First-principles data

* HfTa3Pd2Sb6 (Fmm2): r2SCAN+SOC volume of the conventional unit cell (Z = 4) 996.8 Å³, volume per atom 20.77 Å³
* GeS (R3m): PET-OMat-S (machine-learned potential) volume of the conventional unit cell (hexagonal axes) 126.7 Å³, number of atoms in the cell 6
* Ra3Fe3TaSi2O14 (P321): r2SCAN+U volume of the conventional unit cell (Z = 1) 348.2 Å³, volume per atom 15.14 Å³
* HgCd2S2Te (P3m1): HISS volume of the conventional unit cell 337.4 Å³, number of formula units Z 2
* InTaSe2 (P-6m2): PBEsol volume of the conventional unit cell 91.84 Å³, number of formula units Z 1, volume per atom 22.96 Å³
* InSb: PBEsol volume of the conventional unit cell (8 atoms) 276.2 Å³
* Y12Ni6Au (Im-3): r2SCAN volume of the conventional unit cell (38 atoms) 897.6 Å³
* Zr2HfTi3O2 (Imm2): MACE-MPA-0 (machine-learned potential) volume of the conventional unit cell 249.7 Å³, number of atoms in the cell 16